With PET-OMat-S (machine-learned potential), we obtain for boron incorporated on the aluminum sublattice (B_{Al}) in ordered Ga0.5Al0.5Sb [No. 122] (site fraction 1/10) a substitution energy E_sub of 1.7 eV.
Calculations on cadmium incorporated on the vanadium sublattice (Cd_{V}) in zircon-type yttrium vanadate (site fraction 1/6) with r²SCAN yield a substitution energy E_sub of 12.7 eV.
Calculations on hafnium incorporated on the lanthanum sublattice (Hf_{La}) in LaRuFeP2 [No. 119] (site fraction 1/5) with r²SCAN+SOC yield a substitution energy E_sub of 2.5 eV.
With r²SCAN+rVV10, we obtain for Cu substituting for Pd in Mg2PdO4 [Cmmm] (1 in 4) a substitution energy E_sub of 0.6 eV.
Calculations on oxygen incorporated on the sulfur sublattice (O_{S}) in Ti7As2S2 [No. 44] (site fraction 1/6) with MACE-MPA-0 (machine-learned potential) yield a substitution energy E_sub of -0.5 eV.
With GGA-PBEsol, we obtain for germanium incorporated on the cadmium sublattice (Ge_{Cd}) in zinc-blende cadmium(II) telluride (site fraction 1/16) a substitution energy E_sub of 1.4 eV.
Calculations on Ti substituting for Hf in Hf2NbPd9 [P4/mmm] (1 in 4) with r²SCAN+rVV10 yield a substitution energy E_sub of 0.7 eV.
Calculations on vanadium incorporated on the manganese sublattice (site 3 of 3) in La2Mn3RhP4 [No. 115] (site fraction 1/9) with r²SCAN+rVV10 (remark: doubtful: a missing or small moment may come from starting with too little spin, or none) yield a substitution energy E_sub of -0.5 eV.